Within r2SCAN meta-GGA, Y2Pd5Zn5 in Pmmm is found to have an electrons per atom (filled shells, Y 4d) of 2.1, a band centre from the Fermi level (filled shells, Y 4d) of -2.58 eV, an electrons per atom (filled shells, Pd 4d) of 9.5, a band centre from the Fermi level (filled shells, Pd 4d) of -3.25 eV, an electrons per atom (filled shells, Zn 3d) of 10 and a band centre from the Fermi level (filled shells, Zn 3d) of -7.48 eV.
V4SnC2As in P-6m2 was studied in r2SCAN meta-GGA, where its electrons per atom (filled shells, C 2p) equals 3.3, its band centre from the Fermi level (filled shells, C 2p) equals -4.53 eV, its electrons per atom (filled shells, As 4s) equals 1.6, its band centre from the Fermi level (filled shells, As 4s) equals -12.04 eV, its electrons per atom (filled shells, As 4p) equals 3.6 and its band centre from the Fermi level (filled shells, As 4p) equals -4.30 eV.
PbBiMnO6 in P-31c was studied in r2SCAN meta-GGA, where its electrons per atom (filled shells, Bi 6p) equals 1.1, its band centre from the Fermi level (filled shells, Bi 6p) equals -5.05 eV, its electrons per atom (filled shells, Mn 3d) equals 4.8, its band centre from the Fermi level (filled shells, Mn 3d) equals -3.87 eV, its electrons per atom (filled shells, O 2p) equals 4.9 and its band centre from the Fermi level (filled shells, O 2p) equals -3.39 eV.
BaGaSb in P3m1 was studied in r2SCAN+rVV10, where its electrons per atom (filled shells, Ba 5p) equals 5.9, its band centre from the valence band top (filled shells, Ba 5p) equals -13.87 eV, its electrons per atom (filled shells, Ga 4s) equals 1.5, its band centre from the valence band top (filled shells, Ga 4s) equals -5.74 eV, its electrons per atom (filled shells, Ga 4p) equals 2.3 and its electrons per atom (filled shells, Sb 5s) equals 1.6.
AgCoPuCl6 in P-31c was studied in r2SCAN+U, where its electrons per atom (filled shells, Ag 4d) equals 9.9, its band centre from the valence band top (filled shells, Ag 4d) equals -1.93 eV, its electrons per atom (filled shells, Co 3d) equals 7.2, its band centre from the valence band top (filled shells, Co 3d) equals -3.99 eV, its electrons per atom (filled shells, Pu 6d) equals 1.8 and its electrons per atom (filled shells, Pu 5f) equals 5.2.
Cs2CuPu3O12 in P-1 was studied in r2SCAN+U, where its electrons per atom (filled shells, Pu 5f) equals 4.8, its band centre from the valence band top (filled shells, Pu 5f) equals -2.32 eV, its electrons per atom (filled shells, O 2p) equals 4.5 and its band centre from the valence band top (filled shells, O 2p) equals -2.89 eV.
cesium cadmium nitrite in R3 was studied in r2SCAN meta-GGA, where its electrons per atom (filled shells, Cs 5p) equals 6.0, its band centre from the valence band top (filled shells, Cs 5p) equals -6.45 eV, its electrons per atom (filled shells, Cd 4d) equals 10, its band centre from the valence band top (filled shells, Cd 4d) equals -7.00 eV, its electrons per atom (filled shells, N 2p) equals 2.6 and its band centre from the valence band top (filled shells, N 2p) equals -6.68 eV.
CaMoSiO5 in C2/c was studied in r2SCAN+U, where its electrons per atom (filled shells, Mo 4d) equals 3.7, its band centre from the valence band top (filled shells, Mo 4d) equals -4.14 eV, its electrons per atom (filled shells, Si 3p) equals 0.9, its band centre from the valence band top (filled shells, Si 3p) equals -5.90 eV, its electrons per atom (filled shells, O 2p) equals 5.1 and its band centre from the valence band top (filled shells, O 2p) equals -4.34 eV.
Y3RhIr2Al2Sn in Amm2 was studied in r2SCAN meta-GGA, where its electrons per atom (filled shells, Y 4d) equals 2.1, its band centre from the Fermi level (filled shells, Y 4d) equals -2.70 eV, its electrons per atom (filled shells, Rh 4d) equals 8.5, its band centre from the Fermi level (filled shells, Rh 4d) equals -2.62 eV, its electrons per atom (filled shells, Ir 5d) equals 8.2 and its band centre from the Fermi level (filled shells, Ir 5d) equals -2.61 eV.
La3Ir2In4 in P-6 was studied in r2SCAN meta-GGA, where its electrons per atom (filled shells, La 5d) equals 2.2, its band centre from the Fermi level (filled shells, La 5d) equals -2.29 eV, its electrons per atom (filled shells, La 4f) equals 0.2, its band centre from the Fermi level (filled shells, La 4f) equals -1.63 eV, its electrons per atom (filled shells, Ir 5d) equals 8.1 and its band centre from the Fermi level (filled shells, Ir 5d) equals -2.25 eV.
AgCdCl4 in P2_1/c was studied in r2SCAN+rVV10, where its electrons per atom (filled shells, Ag 4d) equals 9.5, its band centre from the valence band top (filled shells, Ag 4d) equals -3.19 eV, its electrons per atom (filled shells, Cd 4d) equals 10, its band centre from the valence band top (filled shells, Cd 4d) equals -7.28 eV, its electrons per atom (filled shells, Cl 3p) equals 5.5 and its band centre from the valence band top (filled shells, Cl 3p) equals -2.35 eV.
Within r2SCAN meta-GGA, ScHfIrZn in F-43m is found to have an electrons per atom (filled shells, Zn 3d) of 9.9 and a band centre from the Fermi level (filled shells, Zn 3d) of -7.68 eV.
SrMg2SnGe in I4mm was studied in r2SCAN meta-GGA, where its electrons per atom (filled shells, Ge 4p) equals 4.0 and its band centre from the Fermi level (filled shells, Ge 4p) equals -2.63 eV.
Within r2SCAN+rVV10, CuS2O5 in C2/c is found to have an electrons per atom (filled shells, Cu 3d) of 9.3, a band centre from the valence band top (filled shells, Cu 3d) of -2.09 eV, an electrons per atom (filled shells, S 3p) of 2.0, a band centre from the valence band top (filled shells, S 3p) of -5.89 eV, an electrons per atom (filled shells, O 2p) of 4.7 and a band centre from the valence band top (filled shells, O 2p) of -4.48 eV.
YRhAu2 in I4/mmm was studied in r2SCAN meta-GGA, where its electrons per atom (filled shells, Y 4d) equals 2.2, its band centre from the Fermi level (filled shells, Y 4d) equals -2.84 eV, its electrons per atom (filled shells, Rh 4d) equals 8.6, its band centre from the Fermi level (filled shells, Rh 4d) equals -1.56 eV, its electrons per atom (filled shells, Au 5d) equals 9.6 and its band centre from the Fermi level (filled shells, Au 5d) equals -4.56 eV.
BaZnIn2Ge in Imm2 was studied in r2SCAN meta-GGA, where its electrons per atom (filled shells, Ba 5p) equals 6.0, its band centre from the Fermi level (filled shells, Ba 5p) equals -14.16 eV, its electrons per atom (filled shells, Zn 3d) equals 10, its band centre from the Fermi level (filled shells, Zn 3d) equals -7.51 eV, its electrons per atom (filled shells, In 5s) equals 1.2 and its band centre from the Fermi level (filled shells, In 5s) equals -6.08 eV.